Calculated properties

NbWFe4 (P-3m1) by r²SCAN -> 4d-projected electron count per Nb site in the occupied bands 4.4, DOS-weighted average of E − E_F over occupied Nb 4d states -2.42 eV, 5d-projected electron count per W site in the occupied bands 5.1, DOS-weighted average of E − E_F over occupied W 5d states -2.52 eV, 3d-projected electron count per Fe site in the occupied bands 6.7, DOS-weighted average of E − E_F over occupied Fe 3d states -2.76 eV
Y2Ir2Ga (Immm) by r²SCAN -> 4d-projected electron count per Y site in the occupied bands 2.0, DOS-weighted average of E − E_F over occupied Y 4d states -2.81 eV, 5d-projected electron count per Ir site in the occupied bands 8.1, DOS-weighted average of E − E_F over occupied Ir 5d states -2.78 eV, 4s-projected electron count per Ga site in the occupied bands 1.2, DOS-weighted average of E − E_F over occupied Ga 4s states -7.30 eV
Ca2Rh5B4 (Fmmm) by r²SCAN -> 4d-projected electron count per Rh site in the occupied bands 8.3, DOS-weighted average of E − E_F over occupied Rh 4d states -3.13 eV, 2p-projected electron count per B site in the occupied bands 2.4, DOS-weighted average of E − E_F over occupied B 2p states -3.83 eV
Pt7GaGe2 (I4/mmm) by r²SCAN -> 4s-projected electron count per Ge site in the occupied bands 1.4, DOS-weighted average of E − E_F over occupied Ge 4s states -10.28 eV, 4p-projected electron count per Ge site in the occupied bands 2.8, DOS-weighted average of E − E_F over occupied Ge 4p states -5.15 eV
Tl2BaNb2O7 (C2/m) by r2SCAN+rVV10 -> 4d-projected electron count per Nb site in the occupied bands 2.6, barycentre of the filled part of the Nb 4d band referenced to the valence band edge E_v -4.06 eV, 2p-projected electron count per O site in the occupied bands 4.9, barycentre of the filled part of the O 2p band referenced to the valence band edge E_v -2.59 eV
agmantinite (Ag2MnSnS4) by r²SCAN -> 4d-projected electron count per Ag site in the occupied bands 9.8, barycentre of the filled part of the Ag 4d band referenced to the valence band edge E_v -3.02 eV, 3d-projected electron count per Mn site in the occupied bands 5.3, barycentre of the filled part of the Mn 3d band referenced to the valence band edge E_v -2.68 eV, 5s-projected electron count per Sn site in the occupied bands 1.2, barycentre of the filled part of the Sn 5s band referenced to the valence band edge E_v -8.84 eV
Y8NTe3S3 (R-3m) by r2SCAN+rVV10 -> 5p-projected electron count per Te site in the occupied bands 4.5, DOS-weighted average of E − E_F over occupied Te 5p states -4.10 eV, 3p-projected electron count per S site in the occupied bands 4.5, DOS-weighted average of E − E_F over occupied S 3p states -5.51 eV
Mo2CrSi6 (C222) by r²SCAN -> 4d-projected electron count per Mo site in the occupied bands 5.8, barycentre of the filled part of the Mo 4d band referenced to the valence band edge E_v -3.63 eV, 3d-projected electron count per Cr site in the occupied bands 5.6, barycentre of the filled part of the Cr 3d band referenced to the valence band edge E_v -2.47 eV, 3p-projected electron count per Si site in the occupied bands 2.6, barycentre of the filled part of the Si 3p band referenced to the valence band edge E_v -5.53 eV
apatite-type NaSr3Y(PO4)3F (P-3) by r²SCAN -> 2p-projected electron count per F site in the occupied bands 5.8, barycentre of the filled part of the F 2p band referenced to the valence band edge E_v -2.36 eV
Sr2NiScPO3 (P4/nmm) by r²SCAN -> 2p-projected electron count per O site in the occupied bands 5.2, DOS-weighted average of E − E_F over occupied O 2p states -3.98 eV
C2H8N5O3P (P21/c) by r2SCAN+rVV10 -> 2p-projected electron count per C site in the occupied bands 1.9, barycentre of the filled part of the C 2p band referenced to the valence band edge E_v -7.25 eV, 1s-projected electron count per H site in the occupied bands 0.5, barycentre of the filled part of the H 1s band referenced to the valence band edge E_v -8.08 eV, 3p-projected electron count per P site in the occupied bands 1.5, barycentre of the filled part of the P 3p band referenced to the valence band edge E_v -6.78 eV
La2Cu3Zn4Al (P-4m2) by r²SCAN -> 5d-projected electron count per La site in the occupied bands 2.6, DOS-weighted average of E − E_F over occupied La 5d states -2.13 eV, 4f-projected electron count per La site in the occupied bands 0.2, DOS-weighted average of E − E_F over occupied La 4f states -1.53 eV, 3d-projected electron count per Cu site in the occupied bands 9.8, DOS-weighted average of E − E_F over occupied Cu 3d states -3.11 eV
NaV(SO4)2 (C2/m) by r2SCAN+U -> 3d-projected electron count per V site in the occupied bands 3.1, barycentre of the filled part of the V 3d band referenced to the valence band edge E_v -2.29 eV, 3p-projected electron count per S site in the occupied bands 1.2, barycentre of the filled part of the S 3p band referenced to the valence band edge E_v -7.52 eV, 2p-projected electron count per O site in the occupied bands 4.9, barycentre of the filled part of the O 2p band referenced to the valence band edge E_v -4.28 eV
C10H12Br4N2Pb (C2/m) by r2SCAN+rVV10 -> 6p-projected electron count per Pb site in the occupied bands 1.1, barycentre of the filled part of the Pb 6p band referenced to the valence band edge E_v -2.44 eV, 2p-projected electron count per C site in the occupied bands 2.6, barycentre of the filled part of the C 2p band referenced to the valence band edge E_v -5.90 eV, 4p-projected electron count per Br site in the occupied bands 5.6, barycentre of the filled part of the Br 4p band referenced to the valence band edge E_v -1.47 eV
Sn4SiSe6 (Cc) by r2SCAN+rVV10 -> 5s-projected electron count per Sn site in the occupied bands 1.9, barycentre of the filled part of the Sn 5s band referenced to the valence band edge E_v -5.91 eV, 5p-projected electron count per Sn site in the occupied bands 1.8, 3p-projected electron count per Si site in the occupied bands 2.3, 4p-projected electron count per Se site in the occupied bands 4.5, barycentre of the filled part of the Se 4p band referenced to the valence band edge E_v -3.02 eV
YOBr (P4/nmm) by r2SCAN+rVV10 -> 4d-projected electron count per Y site in the occupied bands 1.2, barycentre of the filled part of the Y 4d band referenced to the valence band edge E_v -2.45 eV, 2p-projected electron count per O site in the occupied bands 4.9, barycentre of the filled part of the O 2p band referenced to the valence band edge E_v -1.99 eV, 4p-projected electron count per Br site in the occupied bands 5.4, barycentre of the filled part of the Br 4p band referenced to the valence band edge E_v -1.46 eV
cubic RbNiF3 (Pm-3m) by r2SCAN+U -> 4p-projected electron count per Rb site in the occupied bands 6.0, barycentre of the filled part of the Rb 4p band referenced to the valence band edge E_v -7.17 eV, 3d-projected electron count per Ni site in the occupied bands 8.1, barycentre of the filled part of the Ni 3d band referenced to the valence band edge E_v -1.50 eV, 2p-projected electron count per F site in the occupied bands 5.8, barycentre of the filled part of the F 2p band referenced to the valence band edge E_v -2.15 eV
Mn5(SO3)2(SO4)(OH)4·2H2O (P21/m) by r2SCAN+U -> 3d-projected electron count per Mn site in the occupied bands 5.2, barycentre of the filled part of the Mn 3d band referenced to the valence band edge E_v -2.53 eV, 1s-projected electron count per H site in the occupied bands 0.3, barycentre of the filled part of the H 1s band referenced to the valence band edge E_v -8.00 eV, 3p-projected electron count per S site in the occupied bands 1.8, barycentre of the filled part of the S 3p band referenced to the valence band edge E_v -6.64 eV
C4H5N2SCl (Cmcm) by r2SCAN+rVV10 -> 3p-projected electron count per S site in the occupied bands 4.3, barycentre of the filled part of the S 3p band referenced to the valence band edge E_v -1.16 eV, 3p-projected electron count per Cl site in the occupied bands 5.7, barycentre of the filled part of the Cl 3p band referenced to the valence band edge E_v -1.09 eV
Ca3MnN3 (P63/m) by r²SCAN -> 3d-projected electron count per Mn site in the occupied bands 5.4, barycentre of the filled part of the Mn 3d band referenced to the valence band edge E_v -2.72 eV, 2p-projected electron count per N site in the occupied bands 4.6, barycentre of the filled part of the N 2p band referenced to the valence band edge E_v -3.10 eV
double perovskite Ba2DyNbO6 by r²SCAN -> 2p-projected electron count per O site in the occupied bands 5.1, barycentre of the filled part of the O 2p band referenced to the valence band edge E_v -1.65 eV
SrZn2Ga2 (I4/mmm) by r²SCAN -> 3d-projected electron count per Zn site in the occupied bands 10, DOS-weighted average of E − E_F over occupied Zn 3d states -7.46 eV, 4s-projected electron count per Ga site in the occupied bands 1.4, DOS-weighted average of E − E_F over occupied Ga 4s states -5.99 eV, 4p-projected electron count per Ga site in the occupied bands 2.8, DOS-weighted average of E − E_F over occupied Ga 4p states -2.76 eV
CaLaFe2O6 (Pmn21) by r2SCAN+U -> 5d-projected electron count per La site in the occupied bands 1.2, DOS-weighted average of E − E_F over occupied La 5d states -3.63 eV, 4f-projected electron count per La site in the occupied bands 0.2, DOS-weighted average of E − E_F over occupied La 4f states -2.66 eV, 3d-projected electron count per Fe site in the occupied bands 5.6, DOS-weighted average of E − E_F over occupied Fe 3d states -6.45 eV
CoNiPt2 (Cmmm) by r²SCAN -> 3d-projected electron count per Co site in the occupied bands 7.6, DOS-weighted average of E − E_F over occupied Co 3d states -2.73 eV, 3d-projected electron count per Ni site in the occupied bands 8.7, DOS-weighted average of E − E_F over occupied Ni 3d states -2.15 eV, 5d-projected electron count per Pt site in the occupied bands 9.0, DOS-weighted average of E − E_F over occupied Pt 5d states -3.76 eV
CoNi12Rh3 (P4/mmm) by r²SCAN -> 3d-projected electron count per Co site in the occupied bands 7.7, DOS-weighted average of E − E_F over occupied Co 3d states -3.07 eV, 3d-projected electron count per Ni site in the occupied bands 8.7, DOS-weighted average of E − E_F over occupied Ni 3d states -2.42 eV, 4d-projected electron count per Rh site in the occupied bands 8.4, DOS-weighted average of E − E_F over occupied Rh 4d states -3.06 eV
PdV2O6 (C2/m) by r²SCAN -> 4d-projected electron count per Pd site in the occupied bands 8.4, barycentre of the filled part of the Pd 4d band referenced to the valence band edge E_v -2.28 eV, 3d-projected electron count per V site in the occupied bands 2.9, barycentre of the filled part of the V 3d band referenced to the valence band edge E_v -4.58 eV, 2p-projected electron count per O site in the occupied bands 4.8, barycentre of the filled part of the O 2p band referenced to the valence band edge E_v -4.09 eV
Rb2OSeCl4 (Cmcm) by r2SCAN+rVV10 -> 3p-projected electron count per Cl site in the occupied bands 5.5, barycentre of the filled part of the Cl 3p band referenced to the valence band edge E_v -1.12 eV
Rb2HgIn2I6 (P-1) by r2SCAN+rVV10 -> 4p-projected electron count per Rb site in the occupied bands 6.0, barycentre of the filled part of the Rb 4p band referenced to the valence band edge E_v -10.42 eV, 5d-projected electron count per Hg site in the occupied bands 9.9, barycentre of the filled part of the Hg 5d band referenced to the valence band edge E_v -6.08 eV, 5s-projected electron count per In site in the occupied bands 1.4, barycentre of the filled part of the In 5s band referenced to the valence band edge E_v -4.38 eV
Na2HgSe2 (I4/mmm) by r2SCAN+rVV10 -> 5d-projected electron count per Hg site in the occupied bands 9.9, barycentre of the filled part of the Hg 5d band referenced to the valence band edge E_v -7.01 eV, 4p-projected electron count per Se site in the occupied bands 5.1, barycentre of the filled part of the Se 4p band referenced to the valence band edge E_v -1.58 eV
TlSrMnI5 (C2/c) by r2SCAN+U+rVV10 -> 6s-projected electron count per Tl site in the occupied bands 2.0, barycentre of the filled part of the Tl 6s band referenced to the valence band edge E_v -3.82 eV, 6p-projected electron count per Tl site in the occupied bands 0.8, 3d-projected electron count per Mn site in the occupied bands 5.3, barycentre of the filled part of the Mn 3d band referenced to the valence band edge E_v -3.46 eV, 5p-projected electron count per I site in the occupied bands 5.6
Hf3Se4 (P63/m) by r²SCAN -> 5d-projected electron count per Hf site in the occupied bands 3.1, 4p-projected electron count per Se site in the occupied bands 4.4, DOS-weighted average of E − E_F over occupied Se 4p states -4.54 eV
MgGa2SnN4 (I-42m) by r²SCAN -> 4s-projected electron count per Ga site in the occupied bands 0.8, barycentre of the filled part of the Ga 4s band referenced to the valence band edge E_v -7.31 eV, 4p-projected electron count per Ga site in the occupied bands 0.9, barycentre of the filled part of the Ga 4p band referenced to the valence band edge E_v -3.02 eV, 5s-projected electron count per Sn site in the occupied bands 1.0, barycentre of the filled part of the Sn 5s band referenced to the valence band edge E_v -7.83 eV